{"formula": "TiRh₂", "sg": "Cmmm", "xc": "BLYP", "unit cell volume (12 atoms) [Å³]": 182.9}
{"formula": "Y₂RuPtZn", "sg": "Imm2", "xc": "DFT-r2SCAN", "unit cell volume [Å³]": 201.4, "number of formula units Z": 2}
{"formula": "V3CrRu4", "sg": "Im-3m", "xc": "PET-OMat-S (machine-learned potential)", "unit cell volume [Å³]": 216.7, "number of formula units Z": 2}
{"formula": "IrCoNi₂Al₄", "sg": "Amm2", "xc": "DFT-PBEsol", "unit cell volume [Å³]": 193.5, "number of atoms in the cell": 16}
{"formula": "CrRh₄Al₃", "sg": "Pmmm", "xc": "DFT-r2SCAN", "unit cell volume [Å³]": 107.1, "number of formula units Z": 1, "volume per atom [Å³]": 13.39}
{"formula": "AlGeSb", "sg": "R-3m", "xc": "DFT-PBEsol", "unit cell volume (hexagonal axes, Z = 6) [Å³]": 493.9}
{"formula": "Mg2TlAlCl8", "sg": "Cmmm", "xc": "PET-OMat-S (machine-learned potential)", "remark": "doubtful: it relaxed to a cell whose proportions differ from the given one's by over 8%", "unit cell volume [Å³]": 703.6, "number of atoms in the cell": 24, "volume per atom [Å³]": 29.32}
{"formula": "ZnFeAlO₄", "sg": "Imma", "xc": "r2SCAN+U", "unit cell volume [Å³]": 282.8, "number of formula units Z": 4}
{"formula": "Na2Nb3B12", "sg": "C2/m", "xc": "DFT-PBE", "unit cell volume [Å³]": 332.9, "number of atoms in the cell": 34}
{"formula": "VCoAu", "sg": "P4/nmm", "xc": "DFT-PBEsol", "unit cell volume [Å³]": 80.04, "number of formula units Z": 2}
{"formula": "C₁₄H₁₀B₂Cl₄O₄", "sg": "P1̄", "xc": "rVV10", "unit cell volume [Å³]": 399.6, "number of atoms in the cell": 34}
{"formula": "ScZrTaO₆", "sg": "P4₂nm", "xc": "DFT-r2SCAN", "unit cell volume (Z = 2) [Å³]": 220.3, "volume per atom [Å³]": 12.24}
{"formula": "ordered CdS₀.₂Te₀.₈", "sg": "R3m", "xc": "PET-OMat-S (machine-learned potential)", "unit cell volume (hexagonal axes, 30 atoms) [Å³]": 1026}
{"formula": "dichromium carbide", "sg": "Pnnm", "xc": "DFT-PBE", "unit cell volume (6 atoms) [Å³]": 58.74}
{"formula": "WSnTe₄", "sg": "P3m1", "xc": "rev-vdW-DF2", "unit cell volume [Å³]": 171.0, "number of formula units Z": 1}
{"formula": "Sc6IrP2", "sg": "P-62m", "xc": "DFT-r2SCAN", "unit cell volume (Z = 1) [Å³]": 174.4}